Calculated properties

r2SCAN predicts that ZrCu2Zn (F-43m) has a states at the Fermi level of 0.34 per eV per atom.

r2SCAN gives Ni8Pt (No. 139) a states at the Fermi level of 1.19 per eV per atom.

r2SCAN gives MnPt4Zn3 (No. 139) a states at the Fermi level of 0.21 per eV per atom.

r2SCAN+U predicts that FeIrO4 (No. 13) has a states at the Fermi level of 0.38 per eV per atom.

r2SCAN gives U2Co6Al19 (C2/m) a states at the Fermi level of 0.31 per eV per atom.

r2SCAN predicts that SrMgNi (No. 71) has a states at the Fermi level of 0.40 per eV per atom.

r2SCAN gives CaPdAs (No. 194) a states at the Fermi level of 0.77 per eV per atom.

r2SCAN predicts that Ag3InAl (No. 14) has a states at the Fermi level of 0.29 per eV per atom.

r2SCAN gives Y3Pd (Cmcm) a states at the Fermi level of 0.85 per eV per atom.

r2SCAN predicts that ZrPd6Zn (No. 123) has a states at the Fermi level of 0.52 per eV per atom.

r2SCAN predicts that HfZrMnRh (F-43m) has a states at the Fermi level of 0.30 per eV per atom.

r2SCAN gives AgAu14Ge (No. 38) a states at the Fermi level of 0.36 per eV per atom.

r2SCAN gives BaCuP (P63/mmc) a states at the Fermi level of 0.077 per eV per atom.

r2SCAN gives Ti3Zn3C (Fd-3m) a states at the Fermi level of 0.52 per eV per atom.

r2SCAN predicts that Y4ScMg5 (No. 123) has a states at the Fermi level of 0.94 per eV per atom.

r2SCAN gives ScHfIn2 (Cmmm) a states at the Fermi level of 0.51 per eV per atom.

r2SCAN predicts that CaYPt4In2 (P-6m2) has a states at the Fermi level of 0.37 per eV per atom.

r2SCAN gives SrCa2Zn4 (No. 71) a states at the Fermi level of 0.84 per eV per atom.

r2SCAN predicts that CrMnAl2 (P4mm) has a states at the Fermi level of 0.53 per eV per atom.

r2SCAN gives BaSr2CaPt (No. 123) a states at the Fermi level of 0.67 per eV per atom.

r2SCAN predicts that CuNiCr4Se8 (No. 216) has a states at the Fermi level of 0.36 per eV per atom.

r2SCAN gives Pd12Bi3Te (No. 123) a states at the Fermi level of 0.75 per eV per atom.

r2SCAN gives Pd6Ag5Sn (No. 10) a states at the Fermi level of 0.22 per eV per atom.

r2SCAN predicts that Ca5Ge2Si (No. 140) has a states at the Fermi level of 0.21 per eV per atom.

r2SCAN gives LaPd5Al2 (No. 71) a states at the Fermi level of 0.48 per eV per atom.

r2SCAN+rVV10 gives SrCa2F (No. 227) a states at the Fermi level of 0.41 per eV per atom.

r2SCAN+U+rVV10 gives RbTi2Br8 (No. 2) a states at the Fermi level of 0.87 per eV per atom.

r2SCAN gives BiNiSe (No. 198) a states at the Fermi level of 0.50 per eV per atom.

r2SCAN predicts that Ni5Sb (No. 67) has a states at the Fermi level of 1.11 per eV per atom.

r2SCAN gives NdCr4Al8 (No. 139) a states at the Fermi level of 0.27 per eV per atom.

r2SCAN predicts that Sr2Ir2In3 (No. 12) has a states at the Fermi level of 0.37 per eV per atom.

r2SCAN predicts that NbWMo2 (No. 71) has a states at the Fermi level of 0.41 per eV per atom.